Computed values

## Pt14CuGe (space group #65)
DFT-r2SCAN results
interband contribution to ε_2 at 0.5 eV: 130
interband contribution to ε_2 at 0.75 eV: 71
interband contribution to ε_2 at 1 eV: 46
interband contribution to ε_2 at 1.25 eV: 32
interband contribution to ε_2 at 1.5 eV: 27
interband contribution to ε_2 at 2 eV: 18

## RhCu5Zn2 (space group Pbam)
DFT-r2SCAN results
shortest Cu–Cu bond length: 2.54 angstrom
first-neighbor distance r(Rh–Zn): 2.55 angstrom

## CuC10N3H9Cl2 (space group #5)
r2SCAN+rVV10 results
average QTAIM charge of Cu: 1.03 e
average QTAIM charge of C: 0.30 e
average QTAIM charge of N: -1.33 e
average QTAIM charge of H: 0.15 e
average QTAIM charge of Cl: -0.66 e

## BaPu2F8 (space group #2)
DFT-r2SCAN results
modulus of the Pu atomic spin moment with SO coupling: 4.27 μB

## La4PdPt3 (space group Pmm2)
DFT-r2SCAN results
bulk modulus B_0: 84 GPa

## Sr3Ag9Ga2 (space group #71)
DFT-r2SCAN results
n(Ag 4d) per atom summed over filled states: 9.9
silver 4d band centre (filled states only, Fermi level at zero): -4.92 eV
n(Ga 4s) per atom summed over filled states: 1.6
gallium 4s band centre (filled states only, Fermi level at zero): -6.09 eV
n(Ga 4p) per atom summed over filled states: 2.7
gallium 4p band centre (filled states only, Fermi level at zero): -2.53 eV

## LiBaAs (space group #187), arsenic-site vacancy (VAs)
r2SCAN+rVV10 with HSE06 band edges results
remark: further charges may be stable
emission bandwidth at 300 K for hole capture by a center of charge +1: 0.29 eV

## C10H6Cl4O2P2 (space group #4)
r2SCAN+rVV10 results
energy above the convex hull: 146 meV per atom
E_coh: 4.94 eV atom⁻¹
density: 1.83 g/cc